## Al2HgO4 (space group Fd-3m, No. 227)
r²SCAN results
STH binding energy: 0.14 eV
self-trapped hole (STH) level above Ev: 0.81 eV

## Hf2Ta2O9 (space group Ima2)
r²SCAN results
STH binding energy: 0.36 eV
self-trapped hole (STH) level above Ev: 1.21 eV

## V6Ca10O25 (space group P-6, No. 174)
r2SCAN+rVV10 results
STH binding energy: 0.91 eV
self-trapped hole (STH) level above Ev: 1.79 eV